Computed values

Q: What does r2SCAN+U shifted to the HSE06 gap give for AgMnVCl6 in #163?
A: The theoretical absorption onset energy minus bandgap is 0.29 eV, the photon energy at which the direct absorption coefficient reaches 10 μm⁻¹ is 4.06 eV, the α at 589 nm (direct transitions only) is 0.00 per μm and the ideal solar cell efficiency for a 0.5 μm thick absorber with direct absorption only is 12.9 %.

Task: estimate the DFT-r2SCAN result for KCd4V3O12 in #9.
Answer: number of 3p electrons per potassium atom in filled states 6.0, mean energy of the filled potassium 3p states measured from the valence band edge -11.49 eV, number of 4d electrons per cadmium atom in filled states 9.9, mean energy of the filled cadmium 4d states measured from the valence band edge -6.32 eV, number of 3d electrons per vanadium atom in filled states 2.9 and mean energy of the filled vanadium 3d states measured from the valence band edge -3.11 eV

Task: estimate the r2SCAN+U+rVV10 result for KMnFeCl6 in #149.
Answer: electric field gradient (EFG) Vzz at potassium nuclei -0.89 ×10²¹ V/m², (Vxx − Vyy)/Vzz at the K site 0.00, abs(CQ) for K 1.30 MHz, max. NQR freq. (K) 0.649 MHz, electric field gradient (EFG) Vzz at manganese nuclei 0.58 ×10²¹ V/m² and (Vxx − Vyy)/Vzz at the Mn site 0.00

Task: estimate the DFT-r2SCAN result for Ca2GeB2O7 in #113.
Answer: √⟨u_c²⟩ of Ca at 298 K 0.074 Å, root-mean-square displacement of calcium perpendicular to the c axis at 298 K 0.073 Å, √⟨u_c²⟩ of Ge at 298 K 0.062 Å, root-mean-square displacement of germanium perpendicular to the c axis at 298 K 0.055 Å, √⟨u_c²⟩ of B at 298 K 0.064 Å and root-mean-square displacement of boron perpendicular to the c axis at 298 K 0.069 Å